DFT results

r2SCAN+rVV10 run on Cs5K3Cl8 in R-3m finished: V/N = 37.2 Å³ per atom
SevenNet-0 (machine-learned potential) run on InGa3P2Sb2 in Amm2, on the lattice of InGa3P2As2 finished: lowest zone-center optical phonon frequency (negative if imaginary) = 29.37 cm^-1
HSE06 run on WMo2Te4S2 in P3m1 finished: theoretical bandgap energy = 0.09 eV
r2SCAN run on Ti/BeTe(001) Schottky contact finished: interfacial energy = 0.0443 J/m2
r2SCAN run on CuCoAlSe4 in P4122, at 300 K (remark: metallic, and in good metals electrons carry most of the heat; the lattice part leaves out scattering by electrons, so may be too high) finished: a-axis κ_ph within one 100 nm crystallite = 3.8 W/m-K, intragrain lattice thermal conductivity along b for a grain size of 100 nm = 3.8 W/m-K, grain-interior phonon thermal conductivity parallel to c at 100 nm grain size = 4.0 W/m-K
r2SCAN run on L12 NbZn3 in Pm-3m, (100) surface, ending in NbZn over 2 Zn finished: E_vac − E_F = 4.20 eV
r2SCAN with HSE06 band edges run on HfSiO4/Au3Mo interface (remark: a learned potential made the glass; doubtful) finished: E_F − E_v at the interface = 3.93 eV
r2SCAN run on dimolybdenum carbide (Mo2C) in R-3m, rhombohedral finished: small-sphere absorption in water over the 400–700 nm range = 11 μm²/μm³, small-sphere absorption in water over the 700–1350 nm range = 4.8 μm²/μm³
MEAM (force field) run on Co8Pt in I4/mmm, +1% uniaxial strain along [110] finished: E_strained − E_unstrained = 0.610 meV/atom, stress along the uniaxial loading direction (positive for tension) = 1.653 GPa
r2SCAN's bands fitted to HSE06's (with spin-orbit coupling) run on GeSiBr in P-3m1, temperature: 300, bands: hse06, carriers: electrons, doping: 19 finished: SOC-included HSE06 gap of the input bands = 1.55 eV
r2SCAN run on ZnSi0.25Ge0.75As2 in I-42d, tetragonal, random substitutional alloy finished: alloy formation energy relative to the end members = 0.8 meV/atom, enthalpic interaction parameter = 0.016 eV per shared site, density = 5.16 g/cc, (V − V_Vegard)/V_Vegard = 0.0 %
HSE06 run on CsTl2AgBr4 in Cmcm, orthorhombic finished: theoretical bandgap energy = 3.30 eV
r2SCAN+rVV10 run on amorphous (Ta2O5)0.274(ZrO2)0.484(TiO2)0.242 (remark: a learned potential made the glass) finished: density = 6.494 g/cc, Young modulus = 105.975 GPa, average cation coordination = 6.058, average distance between bonded atoms = 2.035 Å, energy of formation ΔE_f = -3.301 eV atom⁻¹
DD-RSH-CAM with spin-orbit coupling run on Cu2BeTiSe4 in P-42m, tetragonal finished: theoretical bandgap energy = 2.64 eV
r2SCAN+DMFT at 600 K with a fixed double counting, paramagnetic, with an assumed rate for phonons run on V2Mn5Co2Al3 in I4mm finished: electrical resistivity at 600 K from dynamical mean-field theory = 196 μΩ·cm, DFT+DMFT thermopower S(600 K) = 12 uV/K
r2SCAN run on Sc5Si4 in P41212, (112) surface finished: surface energy γ = 1.58 J/m2